First-principles data

When Rh2ZrHf3 (space group P4mm) is calculated with DFT (r2SCAN), the unit cell volume is 112.5 Å³ and the number of formula units Z is 1. When Mg4CsSbP2 (space group P4/mmm) is calculated with mBEEF, the unit-cell volume is 223.1 Å³ and the number of formula units Z is 1.